DFT results

Compound; Space group; System; Functional; EPC constant λ (r2SCAN, SOC-corrected where applicable)
Sc₃MgZr₄VTc₁₅; P3m1; spin-orbit: if heavy; linear response in r²SCAN; 0.94
LiNbB₄; Immm; spin-orbit: if heavy; linear response in r²SCAN; 0.42